Simulation summary

- ZnYSn2 (P4/mmm): rVV10 unit cell volume 95.48 Å³, number of formula units Z 1
- double perovskite Ca2InOsO6: DFT (r2SCAN) unit cell volume 244.8 Å³, number of formula units Z 2
- RbAl2F7 (P4/mmm): DFT (r2SCAN) unit cell volume (20 atoms) 264.8 Å³
- PbZnTe2 (P4/mmm): SOGGA unit cell volume (4 atoms) 112.0 Å³
- Cr3Si-type Mo3Sn: DFT (LDA) unit cell volume 127.5 Å³, number of atoms in the cell 8
- SrPt2Ga3 (P6/mmm): SevenNet-l3i5 (machine-learned potential) unit cell volume 118.1 Å³, number of atoms in the cell 6, volume per atom 19.69 Å³
- ZrTiAs (I4/mmm): MACE-MPA-0 (machine-learned potential) unit cell volume (Z = 4) 210.8 Å³
- ZrSnF6 (R-3): r2SCAN+rVV10 unit cell volume (hexagonal axes, 24 atoms) 396.2 Å³
- ScB5N6 (P-62m): PBE+D3(BJ) unit cell volume 113.3 Å³, number of formula units Z 1
- Y2GeO5 (Cmc21): DFT (PBEsol) unit cell volume 422.9 Å³, number of formula units Z 4
- Pd4SiGe3 (Pm): PET-OMat-S (machine-learned potential) unit cell volume 129.9 Å³, number of formula units Z 1
- CaTiAu2Ge (I-4m2): PET-OMat-S (machine-learned potential) unit cell volume 205.4 Å³, number of formula units Z 2
- LiBaSn3 (Cmcm): DFT (r2SCAN) unit cell volume 580.6 Å³, number of formula units Z 4
- rock-salt strontium selenide: DFT (PBE) unit cell volume 251.7 Å³, number of atoms in the cell 8, volume per atom 31.47 Å³
- arsenic(III) iodide (R-3): r2SCAN+D4 unit cell volume (hexagonal axes, Z = 6) 951.8 Å³
- tantalum trialuminide (P4/mmm): r2SCAN+SOC unit cell volume (Z = 1) 65.65 Å³